Computed values

Ag2CdGeS4 in No. 121 by DFT-r2SCAN (remark: signs depend on the cell's orientation) => Pockels tensor component r41 (electronic part) 1.36 pm/V, Pockels tensor component r63 (electronic part) 1.44 pm/V
Zn2GeSe4 in I-4 by DFT-r2SCAN (remark: signs depend on the cell's orientation) => Pockels tensor component r63 (electronic part) -4.02 pm/V, Pockels tensor component r41 (electronic part) -3.97 pm/V, Pockels tensor component r51 (electronic part) 0.71 pm/V, Pockels tensor component r13 (electronic part) 0.72 pm/V
GaAl2P3 in No. 9 by DFT-r2SCAN (remark: signs depend on the cell's orientation) => Pockels tensor component r33 (electronic part) 1.76 pm/V, Pockels tensor component r62 (electronic part) 1.21 pm/V, Pockels tensor component r21 (electronic part) 1.21 pm/V, Pockels tensor component r11 (electronic part) -1.20 pm/V, Pockels tensor component r42 (electronic part) -0.85 pm/V, Pockels tensor component r51 (electronic part) -0.85 pm/V
Ga3O3(AsO4) in No. 160 by DFT-r2SCAN (remark: signs depend on the cell's orientation) => Pockels tensor component r22 (electronic part) 0.06 pm/V, Pockels tensor component r13 (electronic part) 0.13 pm/V, Pockels tensor component r51 (electronic part) 0.14 pm/V, Pockels tensor component r33 (electronic part) -0.23 pm/V
Cu2Al2Te3S in No. 5 by r2SCAN and r2SCAN+rVV10 (remark: signs depend on the cell's orientation) => Pockels tensor component r63 (electronic part) -0.98 pm/V, Pockels tensor component r52 (electronic part) -0.97 pm/V, Pockels tensor component r41 (electronic part) -0.97 pm/V, Pockels tensor component r43 (electronic part) -0.79 pm/V, Pockels tensor component r32 (electronic part) -0.78 pm/V, Pockels tensor component r12 (electronic part) 0.25 pm/V
SrTeSe2 in No. 31 by r2SCAN and r2SCAN+rVV10 (remark: signs depend on the cell's orientation) => Pockels tensor component r33 (electronic part) -6.60 pm/V, Pockels tensor component r13 (electronic part) -3.44 pm/V, Pockels tensor component r51 (electronic part) -4.37 pm/V, Pockels tensor component r23 (electronic part) 0.02 pm/V, Pockels tensor component r42 (electronic part) 0.01 pm/V
BaSrMgSbAs in No. 36 by r2SCAN and r2SCAN+rVV10 (remark: signs depend on the cell's orientation) => Pockels tensor component r33 (electronic part) 0.09 pm/V, Pockels tensor component r23 (electronic part) 0.58 pm/V, Pockels tensor component r42 (electronic part) 0.55 pm/V, Pockels tensor component r13 (electronic part) 0.51 pm/V, Pockels tensor component r51 (electronic part) 0.51 pm/V
Mg3GeTe4 in I-42m by r2SCAN and r2SCAN+rVV10 (remark: signs depend on the cell's orientation) => Pockels tensor component r41 (electronic part) -0.46 pm/V, Pockels tensor component r63 (electronic part) -0.44 pm/V
wurtzite GaN in No. 186 by DFT-r2SCAN (remark: signs depend on the cell's orientation) => Pockels tensor component r33 (electronic part) -0.46 pm/V, Pockels tensor component r13 (electronic part) 0.32 pm/V, Pockels tensor component r51 (electronic part) 0.31 pm/V
In2Te3 in No. 109 by r2SCAN and r2SCAN+rVV10 (remark: signs depend on the cell's orientation) => Pockels tensor component r33 (electronic part) -1.94 pm/V, Pockels tensor component r13 (electronic part) 0.69 pm/V, Pockels tensor component r51 (electronic part) 0.75 pm/V
Mg3Ti2O7 in No. 36 by DFT-r2SCAN (remark: signs depend on the cell's orientation) => Pockels tensor component r33 (electronic part) 2.15 pm/V, Pockels tensor component r42 (electronic part) 0.53 pm/V, Pockels tensor component r23 (electronic part) 0.52 pm/V, Pockels tensor component r13 (electronic part) 0.12 pm/V, Pockels tensor component r51 (electronic part) 0.11 pm/V
LaPtSbO6 in No. 149 by DFT-r2SCAN (remark: signs depend on the cell's orientation) => Pockels tensor component r22 (electronic part) -0.70 pm/V, Pockels tensor component r41 (electronic part) 0.00 pm/V